Calculated properties

| Compound | Space group | Theory | Largest linear electro-optic coefficient at constant strain [pm/V] | max. n³r^S/ε (ε parallel to the field) [pm/V] | Clamped Pockels figure of merit n³r maximised over direction [pm/V] |
|---|---|---|---|---|---|
| defect chalcopyrite ZnGa2S4 | I-4 | at 0 K, r2SCAN | 2.87 | 4.34 | 37.1 |